Calculated properties

Within HSE06, Ba2Bi2O2TeS2 (space group C2/m) is found to have a volume of the conventional unit cell (18 atoms) of 499.3 Å³. Within r2SCAN, AlY4Zn3 (space group Pmmm) is found to have a cell volume V of 183.2 Å³ and a number of formula units Z of 1. Within LDA, CdCsF6Sc (space group P312) is found to have a unit cell volume of 162.9 Å³, a number of atoms in the cell of 9 and a volume per atom of 18.10 Å³. Ag2BeGeSe4 (space group Ama2) was studied in PBEsol, where its cell volume equals 730.3 Å³ and its number of formula units Z equals 4. CuNiPt7V (space group Pm) was studied in r2SCAN, where its volume of the conventional unit cell equals 144.3 Å³, its number of atoms in the cell equals 10 and its volume per atom equals 14.43 Å³. Within r2SCAN, V2CrW3Pt6 (space group C2/m) (remark: not the ground state; doubtful) is found to have a unit-cell volume (Z = 2) of 354.4 Å³ and a volume per atom of 14.77 Å³. Be2MgS4Zn (space group P-42m) was studied in mBEEF, where its cell volume V equals 140.6 Å³ and its number of formula units Z equals 1. BaS6Sn2Sr (space group P-6m2) was studied in PBEsol, where its unit cell volume equals 247.8 Å³ and its number of formula units Z equals 1. Within r2SCAN, AsFNi (space group P21) is found to have a unit cell volume (Z = 2) of 86.10 Å³ and a volume per atom of 14.35 Å³. LuRu (space group Pm-3m) was studied in LDA, where its conventional cell volume equals 34.37 Å³ and its number of formula units Z equals 1. Within r²SCAN+rVV10, CdTe2 (space group Pa-3) is found to have a unit cell volume of 369.1 Å³ and a number of atoms in the cell of 12. Within PET-MAD-S 1.6 (machine-learned potential), Ag2ClBr (space group P4/mmm) is found to have a unit-cell volume of 91.60 Å³ and a number of formula units Z of 1. Within PBE+D3(BJ), SeTeW (space group P63mc) is found to have a unit cell volume (6 atoms) of 130.8 Å³. Within MACE-MPA-0 (machine-learned potential), Hf2Se10Zr3 (space group R-3m) is found to have a volume of the unit cell (hexagonal axes) of 991.6 Å³ and a number of atoms in the cell of 45. Within r²SCAN+rVV10, Ag2MgSe4Sn (space group I-4) is found to have a cell volume V of 431.4 Å³ and a number of formula units Z of 2. Within PBEsol, AgTa (space group P4/mmm) is found to have a volume of the conventional unit cell of 33.72 Å³, a number of formula units Z of 1 and a volume per atom of 16.86 Å³. Within PBEsol, Cu3IrY4 (space group Im-3m) is found to have a conventional cell volume of 317.0 Å³, a number of formula units Z of 2 and a volume per atom of 19.81 Å³. chalcopyrite CuInSe2 (space group I-42d) was studied in r2SCAN, where its unit-cell volume equals 393.3 Å³ and its number of formula units Z equals 4. Within HSE06, IrMoRhTa (space group Pmmm) is found to have a unit-cell volume (Z = 1) of 59.91 Å³. Pb3Cd2S5 (space group I4/mmm) was studied in HISS+SOC, where its cell volume (20 atoms) equals 478.4 Å³. Within r2SCAN, CuInSnTe4 (space group I-4) is found to have a volume of the unit cell (Z = 2) of 470.5 Å³ and a volume per atom of 33.61 Å³. Fe4MoO8 (space group P63mc) was studied in r²SCAN+U, where its cell volume equals 289.4 Å³ and its number of atoms in the cell equals 26. Cu4LuO8Sc (space group I-4) was studied in PBEsol, where its volume of the unit cell equals 282.0 Å³, its number of atoms in the cell equals 28 and its volume per atom equals 10.07 Å³. BPt3 (space group Imm2) was studied in r2SCAN, where its unit cell volume (Z = 2) equals 107.9 Å³. InRuNi2C (space group P4/mmm) was studied in AM05, where its cell volume (5 atoms) equals 59.87 Å³. Gd3K2RbS6 (space group C2/m) was studied in SevenNet-l3i5 (machine-learned potential), where its conventional cell volume equals 658.0 Å³ and its number of formula units Z equals 2. Within optB86b-vdW, BaPdS2 (space group Cmcm) is found to have a volume of the unit cell of 401.9 Å³ and a number of atoms in the cell of 16. CSTi2 MAX phase was studied in r2SCAN, where its conventional cell volume (8 atoms) equals 99.68 Å³. Within r2SCAN, FeMoO5Rb (space group P21) is found to have a unit cell volume (16 atoms) of 314.1 Å³. AsGa5P2Sb2 (space group I-4m2) was studied in PET-OMAD-S+D3(BJ) (machine-learned potential), where its volume of the unit cell equals 459.9 Å³ and its number of formula units Z equals 2. Within HSE06, Hf3N2Ta2Zr3 (space group Fmmm) is found to have a cell volume (40 atoms) of 712.6 Å³. Within r²SCAN+rVV10, Al5GaP6 (space group P-4m2) is found to have a unit cell volume (Z = 1) of 244.1 Å³.